At the r2SCAN with HSE06 band edges level, oxygen-site fluorine in sillenite-type Bi$_{12}$TiO$_{20}$ (Wyckoff position 8c at (0.19, 0.19, 0.19), growth conditions giving the defect its lowest formation energy) shows a defect formation energy of the +1 charge state for E$_{F}$ at the valence band edge of -1.90 eV and a defect formation energy of the -1 charge state for E$_{F}$ at the valence band edge of 4.71 eV. At the optB86b-vdW level, orthorhombic perovskite terbium scandate shows a ΔH$_{f}$ of -3.77 eV/atom. According to hybrid DFT (HSE06), the (001) surface plane of leiteite zinc metaarsenite (O-terminated, with As$_{2}$O beneath, from the bulk band edges) has a surface ionization potential (IP) of 6.65 eV. At the r2SCAN+rVV10 level, CsBiSnBr6 in P312 shows a shortest Bi–Br bond length of 2.87 angstrom, a shortest Sn–Br bond length of 2.98 angstrom and a shortest Cs–Br bond length of 3.55 angstrom. At the DFT (r2SCAN) level, Sc6SbAs2S3 in C2/m shows a CIE L* of 63, an a* coordinate in CIELAB color space of 1, a CIELAB b* of -4 and a C*$_{ab}$ of 4. According to r2SCAN+rVV10, Bi$_{2}$Te$_{2}$Se in No. 11 has an occupation n_6s per Bi atom of 2.0, a DOS-weighted average of E − E$_{VBM}$ over occupied Bi 6s states of -10.69 eV, an occupation n_6p per Bi atom of 2.5, an occupation n_5s per Te atom of 1.9, a DOS-weighted average of E − E$_{VBM}$ over occupied Te 5s states of -10.53 eV and an occupation n_5p per Te atom of 4.4. According to r2SCAN+rVV10, BaLaAuSe3 in Cmcm has a calculated minimum direct band gap with spin-orbit coupling of 1.69 eV. According to DD-PBE0, Cd$_{3}$BeSe$_{4}$ in No. 160 has a calculated direct gap E$_{g}$,dir of 1.849 eV.